DFT results

At the DFT-PBE level, LaCrN$_2$ (space group P4/mmm, No. 123) shows a unit-cell volume of 53.04 Å³ and a number of formula units Z of 1.
According to DFT-PBEsol, rock-salt sodium bromide has a cell volume V of 208.6 Å³ and a number of atoms in the cell of 8.
At the DFT-r2SCAN level, Ti$_2$Co$_7$ (space group Fmmm, No. 69) (remark: doubtful) shows a cell volume V of 431.4 Å³ and a number of formula units Z of 4.
At the MACE-MPA-0+D3(BJ) (machine-learned potential) level, Al3GaO6 (space group Pm) shows a volume of the conventional unit cell of 93.80 Å³ and a number of atoms in the cell of 10.
According to PET-OMAD-S+D3(BJ) (machine-learned potential), CdS (space group P63/mmc) has a unit cell volume of 77.44 Å³ and a number of formula units Z of 2.
According to DFT-PBEsol, antifluorite potassium selenide (space group Fm$\bar{3}$m, No. 225) has a unit cell volume of 436.4 Å³, a number of atoms in the cell of 12 and a volume per atom of 36.36 Å³.
At the PET-OMAD-S+D3(BJ) (machine-learned potential) level, anatase-type tin dioxide shows a unit cell volume (12 atoms) of 162.5 Å³.
At the DFT-HSE06 level, Be$_{15}$PbGe$_{16}$P$_{32}$ (space group P$\bar{4}$, No. 81) shows a cell volume V (Z = 1) of 1141 Å³.
At the optB88-vdW level, Hf$_2$SnS$_6$ (space group P$\bar{3}$m1, No. 164) shows a cell volume V (9 atoms) of 202.1 Å³.
At the PET-OMat-S (machine-learned potential) level, Si$_4$Ge$_3$Sn (space group Pm, No. 6) shows a cell volume V of 186.5 Å³, a number of formula units Z of 1 and a volume per atom of 23.31 Å³.
At the DFT-r2SCAN level, Rb$_2$AuAlC$_6$ (space group Pmm2, No. 25) shows a unit-cell volume (10 atoms) of 215.9 Å³ and a volume per atom of 21.59 Å³.
According to DFT-r2SCAN, FeZn$_2$ (space group I4$_1$/amd, No. 141) has a cell volume V (24 atoms) of 311.5 Å³.